DFT (r2SCAN) predicts that O4Sn2Ti in P42/mbc has an electron self-trapping energy of 0.31 eV and a depth of the self-trapped electron's level of 0.96 eV.